First-principles data

ordered Rb2S0.5Se0.5 (#123) by PET-MAD-S 1.6+D3(BJ) (machine-learned potential) → elastic constant C44 5.92 GPa, Voigt-Reuss-Hill Poisson ratio ν_VRH 0.318, isotropic aggregate V_P 2.927 km s⁻¹, S-wave velocity of the polycrystalline material 1.512 km s⁻¹, Θ_D (elastic) 147.4 K
SrScB12 (#123) by DFT (r2SCAN) → ε″ (interband, 3 eV) 6.5, ε″ (interband, 5 eV) 8.4
CrMoSe4 (#187) by r²SCAN+rVV10 → maximum local moment m_max 2.18 μ_B, spontaneous magnetization 0.00 T, Fermi-level spin polarization magnitude 0.00 %, energy of the lowest non-ferromagnetic order relative to the ferromagnetic state -139 meV per magnetic atom
LaNi2SnGe (#129) by DFT (r2SCAN) → unscreened plasma energy of the conduction electrons 4.20 eV, smallest eigenvalue of the unscreened plasma frequency tensor 3.38 eV, lowest plasmon frequency 14.60 eV, −ε′/ε″ (633 nm) 0.03, percentage of solar radiation absorbed by an opaque slab 45 %, visible light transmittance of a 10 nm film 35 %
AgAlTeSe (#24) by r²SCAN+rVV10 and r²SCAN → stiffness matrix element C11 67.8 GPa, stiffness matrix element C12 45.6 GPa, stiffness matrix element C13 46.1 GPa, stiffness matrix element C22 73.0 GPa, stiffness matrix element C23 48.5 GPa, stiffness matrix element C33 63.0 GPa
V3Mo (#63) by BLYP → density of electronic states g(E) within roughly 0.2 eV on either side of the Fermi level 1.373 states/eV per atom
CaYO(BO3) (#62) by r²SCAN+rVV10 → bulk modulus B 104 GPa
Ba2Ag2SeTeF2 (P4mm) by PET-MAD-S 1.6 (machine-learned potential) → lowest zone-centre optic mode frequency (negative when imaginary) 52.15 cm-1